First-principles data

V2MoMn3B4 (Amm2) was studied in r2SCAN, where its local magnetic moment on V equals -0.46 μ_B. K₃Pu(BO₃)₂ (C2/m, no. 12) was studied in r2SCAN+U, where its atomic volume equals 15.3 Å³/atom. Within Boltzmann equation in r2SCAN+rVV10, NaTaSe₂ (P6₃/mmc, no. 194) (temperature: 300) is found to have a r²SCAN+rVV10 κl,avg at room temperature of 8.9 W/(m K), a κ_lat along the lowest-conductivity axis (T = 300 K, BTE, r²SCAN) of 3.90 W/(m K), a κph anisotropy ratio (max/min, 300 K, r2SCAN-BTE) of 2.91, a mean ratio of phonon line width to phonon frequency at room temperature (DFT-BTE, r2SCAN) of 0.81 % and a fractional contribution of intermode tunnelling to κph at room temperature from the phonon Boltzmann equation in r2SCAN of 1.56 %. cesium(100) on lithium(100) was studied in r2SCAN+rVV10, where its ideal work of separation equals 0.306 J m⁻², its shortest interfacial contact distance equals 3.58 Å and its CPD equals -1.00 eV.